Q: What does r2SCAN meta-GGA give for Ba4TiIr2O10 (space group Cmc21)?
A: The electron effective mass mn* (density of states) is 6.7 m_0, the conduction band effective density of states Nc at room temperature is 4.4e+20 cm^-3, the energy distance from the lowest conduction band to the next is 0.00 eV, the hole effective mass mh* is 4.2 m_0, the hole DOS effective mass is 8.2 m_0 and the effective DOS Nv (T = 300 K) is 5.9e+20 cm^-3.

Task: estimate the HSE06 hybrid DFT result for TaNi6Tl (space group P4/mmm).
Answer: formation enthalpy -0.1 eV per atom

Task: estimate the HSE06 hybrid DFT result for ordered Ga0.25In0.75As (space group P-3m1).
Answer: formation enthalpy 0.0 eV per atom

Q: What does r2SCAN meta-GGA give for Sc2ZrPtO (space group P4/mmm)?
A: The ε2^inter(0.5 eV) is 35, the ε2^inter(0.75 eV) is 26, the ε2^inter(1 eV) is 23, the ε2^inter(1.25 eV) is 23, the ε2^inter(1.5 eV) is 19 and the ε2^inter(2 eV) is 15.

Task: estimate the r2SCAN meta-GGA result for SrZn2WN4 (space group I-42m).
Answer: average frequency weighted by the Sr partial VDOS 144 cm-1, average frequency weighted by the Zn partial VDOS 161 cm-1, average frequency weighted by the W partial VDOS 195 cm-1 and average frequency weighted by the N partial VDOS 509 cm-1

Q: What does HSE06 hybrid DFT give for Ru on Ge's site in amorphous GeO2 (mean over sites) (remark: this method missed its lab check; a learned potential made the glass; often inside a band)?
A: The Et − EV, vertical transition +1 → +2 is -0.26 eV, the EC − Et, vertical transition +1 → +2 is 5.49 eV, the Et − EV, vertical transition 0 → -1 is 5.22 eV and the EC − Et, vertical transition 0 → -1 is 0.01 eV.

Task: estimate the r2SCAN meta-GGA result for Li4(OH)3Cl (space group P21/m).
Answer: energy above hull (E_hull) 0.0 meV atom⁻¹, cohesive energy (E_coh) 3.83 eV per atom and ρ_calc 1.57 g cm⁻³

Q: What does r2SCAN meta-GGA give for SrMg2Zn2 (space group C2/m)?
A: The hyperbolic bandwidth is 0.00 eV and the mean interband ε″ (800–2500 nm) is 29.

Q: What does r2SCAN+U give for Sr2Co(BO3)2 (space group C2/m)?
A: The stiffness coefficient c11 is 206 GPa, the stiffness coefficient c12 is 88.3 GPa, the stiffness coefficient c13 is 61.4 GPa, the stiffness coefficient c22 is 280 GPa, the stiffness coefficient c23 is 58.8 GPa and the stiffness coefficient c33 is 144 GPa.

Q: What does r2SCAN meta-GGA give for ZrNiPtAl (space group F-43m)?
A: The ε2^inter(3 eV) is 11 and the ε2^inter(5 eV) is 11.

Q: What does r2SCAN meta-GGA give for CaScAgAu (space group F-43m)?
A: The wavelength of the dip in reflectivity is 390 nm and the dip reflectance is 26 %.

Task: estimate the r2SCAN meta-GGA result for Rh4PtZn5 (space group P4/mmm).
Answer: intraband plasma frequency 6.23 eV, RMS Fermi velocity 7.42 ×10⁵ m/s, interconnect figure of merit ρλ 9.82 ×10⁻¹⁶ Ω m², lowest Drude plasma frequency 5.37 eV, ħω_p (max) 6.62 eV and best-axis ρλ 8.46 ×10⁻¹⁶ Ω m²

Task: estimate the r2SCAN with HSE06 band edges result for the AlGaAs2(110)/Yb interface (remark: this method failed a lab check: a barrier's change between two contacts on one III–V crystal; this method failed a lab check: a barrier's change between two nitrides or other such compounds on Si or Ge).
Answer: electron injection barrier 0.68 eV and hole injection barrier 1.06 eV

Task: estimate the r2SCAN meta-GGA result for Sr2Al7 (space group P-3m1).
Answer: unscreened plasma energy of the conduction electrons 4.11 eV, minimum Drude plasma frequency over polarization directions 2.86 eV, lowest-energy plasmon 12.97 eV, plasmonic FOM (−Re ε/Im ε) at 633 nm 0.33, solar absorptance of an opaque sample 32 % and light transmittance τv of a 10 nm layer 15 %

Q: What does r2SCAN meta-GGA give for Ni6GaSn (space group P-6m2)?
A: The volume is 12 Å^3/atom.

Task: estimate the r2SCAN + spin-orbit coupling result for electrons as charge carriers in Ga2SiS (space group I-42d).
Answer: peak thermoelectric power factor per relaxation time at room temperature 20 ×10¹⁰ W/(m K² s), peak thermoelectric power factor per relaxation time at 600 K 68 ×10¹⁰ W/(m K² s) and peak thermoelectric power factor per relaxation time at 900 K 120 ×10¹⁰ W/(m K² s)

Task: estimate the r2SCAN meta-GGA result for La3Ge7 (space group Cmmm).
Answer: reflectivity (450 nm) 53 %, reflectivity (550 nm) 55 %, reflectivity (633 nm) 61 % and reflectivity (650 nm) 62 %

Task: estimate the r2SCAN meta-GGA result for Zn3MnCr8Se16 (space group R3m).
Answer: mean Zn Bader volume 15.1 Å3, mean Mn Bader volume 15.1 Å3, mean Cr Bader volume 10.7 Å3 and mean Se Bader volume 27.8 Å3

Q: What does r2SCAN meta-GGA give for a neutral vacancy on the O sublattice (VO) in orthorhombic bismuth metasilicate (space group Cmc21)?
A: The vacancy-induced change in total magnetic moment is 0.00 μ_B.

Task: estimate the r2SCAN+rVV10 result for C30H30N6O4 (space group P-1).
Answer: distance between the nearest hydrogen and oxygen atoms 0.97 Å, distance between the nearest hydrogen and nitrogen atoms 1.02 Å, distance between the nearest carbon and hydrogen atoms 1.08 Å, distance between the nearest carbon and nitrogen atoms 1.16 Å, smallest carbon–carbon separation d_min 1.36 Å and distance between the nearest carbon and oxygen atoms 1.43 Å

Q: What does r2SCAN meta-GGA give for Rh incorporated on the Co sublattice (RhCo) in ordered HfIrCoIn0.5Al0.5 (space group P-4m2) (on 1 of 8 sublattice sites)?
A: The electronic DOS in a window of about ±0.4 eV centered on the Fermi energy is 0.265 states/eV per atom, the DOS spin polarization near EF is 79.51 %, the total magnetic moment per cell is 8.02 μ_B and the max. atomic spin moment ms is 1.510 μ_B.

Task: estimate the r2SCAN + spin-orbit coupling result for BiIn2S4 (space group Imma) (remark: The undoped crystal's own electrons and holes change the coefficient by 10 μV/K or more up to 10²¹ per cm³ at 300 K, up to 10²¹ at 600 K and up to 10²¹ at 900 K, and the second set's often at heavier doping and lower temperature too. Those values, of which some even have their sign reversed, hang on the overlap, and on giving electrons and holes the same relaxation time. r2SCAN can close a real gap. HSE06 gives these bands no gap).
Answer: ratio of c-axis electrical conductivity to relaxation time at room temperature without doping 170 ×10¹⁸ per Ω m s, ratio of c-axis electrical conductivity to relaxation time at 600 K without doping 170 ×10¹⁸ per Ω m s and ratio of c-axis electrical conductivity to relaxation time at 900 K without doping 160 ×10¹⁸ per Ω m s

Task: estimate the r2SCAN+U+rVV10 shifted to the HSE06 gap result for KPbFe2I8 (space group P1).
Answer: principal refractive index at 589 nm (31° from b) 2.47, refractive index at 589 nm for light polarized at 58° to a 2.52 and refractive index at 15° from [001] at a wavelength of 589 nm 2.60

Q: What does r2SCAN+rVV10 shifted to the HSE06 gap give for 3R-niobium disulfide?
A: The calculated absorption edge offset above Eg is 0.11 eV, the direct absorption edge (α = 10 μm⁻¹) is 0.71 eV, the absorption coefficient at 589 nm from direct transitions is 13 per μm and the ideal solar cell efficiency η (thickness L = 0.5 μm, direct absorption) is 17.9 %.

Task: estimate the r2SCAN meta-GGA result for Ca3Y2As3 (space group P63/mcm).
Answer: formation enthalpy -1.2 eV per atom

Task: estimate the r2SCAN+rVV10 result for a film of NbAu2(10-10) on Ta2GaC(0001).
Answer: work per unit area to separate the interface into two free surfaces 5.08 J/m2, shortest interatomic distance across the interface 2.76 Å and V_CPD -0.93 eV

Task: estimate the r2SCAN meta-GGA result for BaCrSe2F (space group P21/m).
Answer: stiffness coefficient c11 83.3 GPa, stiffness coefficient c12 41.1 GPa, stiffness coefficient c13 37.0 GPa, stiffness coefficient c22 116 GPa, stiffness coefficient c23 38.8 GPa and stiffness coefficient c33 75.7 GPa

Task: estimate the LDA (VWN) result for NiCo6Ge (space group P-6m2).
Answer: net magnetic moment μ 1.1 Bohr magnetons per atom

Task: estimate the HSE06 hybrid DFT result for the B-H pair (B_Al–H_i) in wurtzite aluminum nitride.
Answer: net spin moment at charge +1 0 μ_B and net spin moment at charge -1 0 μ_B

Q: What does r2SCAN meta-GGA give for Co3Rh2 (space group Immm)?
A: The saturation magnetization is 1.49 T and the spin polarization of the density of states at the Fermi level is -51 %.

Q: What does GGA-PBEsol give for CaAuIn (space group Pnma) (partner: Al(111), face: (1 0 0))?
A: The interfacial work of adhesion Wa to (111)-oriented aluminum, computed with the PBEsol functional is 1.56 J/m2.

Q: What does r2SCAN meta-GGA give for the (110) surface of CdZnS2 (space group I-42d) (ending in S over CdZn, from the bulk band edges)?
A: The valence band maximum below the vacuum level is 6.3 eV.